First-principles data

crystal  symmetry  functional  unscreened plasma energy of free electrons [eV]  least unscreened plasma energy over polarisations [eV]  lowest plasmon [eV]  sunlight absorbed by an opaque piece [%]  daylight through a 10 nm film [%]  width of hyperbolic range [eV]
NiRu2Ga3  P4/mmm  DFT-r2SCAN  5.28  3.85  20.27  44  31  0.00